We ran r2SCAN+U shifted to the HSE06 gap on Ti2NaCl6 [C2/m] and found that its calculated onset above band gap is 0.00 eV, its onset of direct absorption at 10 per μm is 1.04 eV and its direct absorption at 589 nm is 0.082 per μm.

When the tetragonal Co2B (101)/hexagonal BN (0001) interface is calculated with r2SCAN+rVV10, the shortest distance across is 2.53 Å and the interface dipole is 1.05 eV.

We ran r²SCAN on La6RhAu3 [P21/c] and found that its mean Bader basin volume (La) is 27.9 Å³, its mean Bader basin volume (Rh) is 32.0 Å³ and its mean Bader basin volume (Au) is 38.8 Å³.

We ran r²SCAN on Au9Ca3Si2 [Pnnm] and found that its mean Bader basin volume (Ca) is 13.2 Å³, its mean Bader basin volume (Au) is 23.7 Å³ and its mean Bader basin volume (Si) is 12.9 Å³.

When Ca2Rh4ZnAs3 [P-4m2] is calculated with r²SCAN, the interband ε2 (0.5 eV) is 46, the interband ε2 (0.75 eV) is 38, the interband ε2 (1 eV) is 32, the interband ε2 (1.25 eV) is 31, the interband ε2 (1.5 eV) is 21 and the interband ε2 (2 eV) is 16.

We ran r²SCAN on Au5Pd3La4 [Pm] and found that its nearest neighbours (Pd–Au) is 2.80 Å, its nearest neighbours (Au–Au) is 2.85 Å and its nearest neighbours (La–Pd) is 3.04 Å.

When GaCuAu2 [Fm-3m] is calculated with r²SCAN (remark: metallic, and in good metals electrons carry most of the heat), the bulk over shear modulus is 8.86, the longitudinal sound speed is 3.40 km/s, the transverse sound speed is 1.06 km/s, the mean sound speed is 1.21 km/s, the Debye temperature is 145 K and the minimum lattice thermal conductivity is 0.50 W/(m K).

We ran GGA-PBEsol on Mo substituting for Ti in beta-Al2TiO5 [Cmcm] (1 in 6) and found that its net spin moment of the cell is 2 μB.

When CrCo4Ga3 [P4/mmm] is calculated with GGA-PBEsol, the elastic constant C13 is 194.2 GPa, the elastic constant C33 is 237.1 GPa, the elastic constant C44 is 131.5 GPa, the largest spin moment on one atom is 1.451 μB, the Poisson's ratio (Hill average) is 0.339 and the longitudinal speed of sound in a polycrystal is 5.851 km/s.

We ran r²SCAN on Au4Pd15Mn [P4/mmm] and found that its nearest neighbours (Mn–Pd) is 2.74 Å, its nearest neighbours (Pd–Pd) is 2.74 Å and its nearest neighbours (Pd–Au) is 2.79 Å.

When PtTeCl [P42/mmc] is calculated with r2SCAN+rVV10, the formation energy is -0.6 eV/atom.

When Sn2Al3RhY3 [P-62m] is calculated with HSE, the elastic constant C33 is 172.0 GPa, the elastic constant C44 is 86.83 GPa, the Poisson's ratio (Hill average) is 0.214, the longitudinal speed of sound in a polycrystal is 5.358 km/s, the transverse speed of sound in a polycrystal is 3.233 km/s and the elastic Debye temperature is 381.9 K.

When a vacancy on the cadmium sublattice (VCd) in ordered Cd0.2Zn0.8Se [I-4m2] is calculated with r2SCAN with HSE06 band edges, the emission width at 300 K (electron capture at charge -1) is 0.33 eV.

We ran DD-r2SCANH on GaPbIO6 [P312] (+1% biaxial strain in the (0001) plane, other dimensions held) and found that its calculated band gap is 4.0 eV.

When MoAgK2Br6 [R-3m] is calculated with r2SCAN+U+rVV10, the field gradient Vzz (Ag) is -0.069 ×10²¹ V/m² and the field gradient's asymmetry (Ag) is 0.71.

When K3PaGe2O8 [P-3m1] is calculated with r²SCAN, the nearest neighbours (Ge–O) is 1.67 Å, the nearest neighbours (Pa–O) is 2.17 Å and the nearest neighbours (K–O) is 2.45 Å.

When CuCsSe [Cmcm] (ε_[100] = +2.4%, uniaxial) is calculated with MACE-MPA-0+D3(BJ) (machine-learned potential), the lowest optical phonon at the zone centre (negative if imaginary) is 17.61 cm⁻¹.

When Rh3Sb [Pm-3m] is calculated with r²SCAN, the states at the Fermi level is 0.38 per eV per atom.

When WBaNF5 [Pna21] is calculated with HSE, the volume is 15 Å³/atom.

We ran r²SCAN on ZnPd6La [P4/mmm] and found that its plasma frequency is 3.35 eV, its rms Fermi velocity is 3.21 ×10⁵ m/s, its resistivity times mean free path is 16.0 ×10⁻¹⁶ Ω m², its lowest plasma frequency is 3.33 eV, its highest plasma frequency is 3.39 eV and its resistivity times mean free path along best axis is 14.7 ×10⁻¹⁶ Ω m².

When K2S2O7 (potassium disulfate) [C2/c] is calculated with r²SCAN, the shear modulus is 12.6 GPa, the Young's modulus is 32.7 GPa, the Poisson ratio is 0.30, the density is 2.58 g/cm³, the hydrostatic bulk modulus is 25.5 GPa and the universal anisotropy index is 1.8. Measurements on it find a density of 2.512 g/cm³ (298 K).

When SnHfBr6 [P-31c] is calculated with r2SCAN+rVV10, the volume is 33 Å³/atom.

We ran r²SCAN on Ga3Fe4Ag5Se12 [I-4] and found that its formation energy is -0.4 eV/atom.

We ran r2SCAN+rVV10 on Ca6GaSb2 [P-62m] and found that its electrons per atom (filled shells, Sb 5p) is 4.9 and its band centre from the Fermi level (filled shells, Sb 5p) is -2.85 eV.

When CuCoVO4 [Cmcm] is calculated with r2SCAN+U, the density is 5.12 g/cm³ and the energy above competing phases is 22 meV/atom.

We ran r2SCAN+rVV10 shifted to the HSE06 gap on UBi3Rb3Te8 [R-3m] and found that its calculated onset above band gap is 0.73 eV, its onset of direct absorption at 10 per μm is 3.20 eV, its direct absorption at 589 nm is 0.32 per μm and its efficiency of an ideal solar cell 0.5 μm thick by direct absorption is 8.5 %.

We ran r²SCAN on Pb [Fm-3m] and found that its electron phonon coupling lambda is 1.63, its superconducting temperature is 6.7 K, its superconducting temperature anisotropic is 7.0 K, its superconducting temperature by McMillan's formula is 6.2 K, its superconducting temperature by Allen and Dynes formula is 6.9 K and its superconducting gap is 1.3 meV. Experimentally, it has an electron–phonon coupling constant of 1.55 (approximate) and a superconducting temperature of 7.201 K.

When substitutional nitrogen on the oxygen site (NO) in CaTiSiO5 (calcium titanium silicate) [C2/c] (Wyckoff position 8f (0.1, 0.21, 0.62)) is calculated with r2SCAN with HSE06 band edges (remark: further charges may be stable), the zero phonon line (electron capture at charge 0) is 2.70 eV, the relaxation energy (electron capture at charge 0) is 1.55 eV, the mean phonon energy (electron capture at charge 0) is 65 meV, the lower bound on the Huang Rhys factor (electron capture at charge 0) is 24.0, the classical barrier to nonradiative capture (electron capture at charge 0) is 0.21 eV and the emission peak if radiative (electron capture at charge 0) is 1.14 eV.

We ran r2SCAN+rVV10 with HSE06 band edges on C2/m TaSb2(20-1) on Ia-3 Gd2O3(110) (remark: this method failed a lab check: a barrier's change between two metals on one substrate; 4f levels left out) and found that its electron barrier is 2.42 eV and its hole barrier is 2.97 eV.

When the Mössbauer signal from 121Sb nuclei in AgFr2SbI6 [Fm-3m] is calculated with r2SCAN+rVV10, the isomer shift against InSb (Sb) is -7.81 mm/s and the quadrupole coupling (Sb) is 0.00 mm/s.

When PtMnBa2O6 [P-3m1] is calculated with r2SCAN with spin–orbit coupling, the orbital moments (spins along a, Mn) is -0.026 μB.

When PdSrF4 [I4/mcm] (at a temperature of 600 K) is calculated with r²SCAN, the lattice thermal conductivity within one 100 nm grain (a) is 1.9 W/(m K), the lattice thermal conductivity within one 100 nm grain (b) is 1.9 W/(m K) and the lattice thermal conductivity within one 100 nm grain (c) is 2.5 W/(m K).